With r²SCAN, we obtain for tetragonal manganese zinc indium nitride (MnZn2InN) [P4/mmm, #123] a cell volume V (5 atoms) of 74.29 Å³ and a volume per atom of 14.86 Å³.
With PET-OMat-S (machine-learned potential), we obtain for hexagonal Sr2Ag8ZnHg intermetallic [P-6m2, #187] a unit cell volume of 271.8 Å³ and a number of formula units Z of 1.
With r²SCAN+rVV10, we obtain for monoclinic hafnium niobium telluride (HfNb2Te6) [C2/m, #12] a volume of the unit cell of 503.6 Å³ and a number of atoms in the cell of 18.
Calculations on tetragonal strontium palladium gallium germanide (Sr2Pd4Ga3Ge) [P-4m2, #115] with r²SCAN yield a cell volume V (10 atoms) of 199.0 Å³.
Calculations on Mg4SSe3 [Amm2] with r²SCAN+rVV10 yield a volume of the conventional unit cell of 400.4 Å³, a number of formula units Z of 2 and a volume per atom of 25.03 Å³.
With r²SCAN, we obtain for cubic strontium hafnium tantalum oxide (Sr2HfTaO6) [Fm-3m, #225] a unit cell volume of 540.8 Å³, a number of atoms in the cell of 40 and a volume per atom of 13.52 Å³.
Calculations on triclinic C3H6N8 [P-1, #2] with PET-OMat-S+D3(BJ) (machine-learned potential) yield a unit cell volume of 296.8 Å³, a number of atoms in the cell of 34 and a volume per atom of 8.729 Å³.
With r²SCAN+D3(BJ), we obtain for monoclinic XeC2O4F2 [C2/m, #12] a unit cell volume of 309.2 Å³ and a number of formula units Z of 2.
Calculations on tetragonal magnesium mercury telluride (MgHg3Te4) [P-4m2, #115] with PBEsol yield a conventional cell volume (8 atoms) of 274.5 Å³.
With PBE, we obtain for orthorhombic PtCu intermetallic [Cmmm, #65] a unit-cell volume (4 atoms) of 56.59 Å³.
With MS2, we obtain for YRh3Ga [Pm-3m] a volume of the conventional unit cell (5 atoms) of 91.53 Å³.
With r²SCAN, we obtain for rhombohedral Ir2NiPt2 intermetallic [R-3m, #166] a volume of the conventional unit cell (hexagonal axes, Z = 3) of 211.9 Å³ and a volume per atom of 14.13 Å³.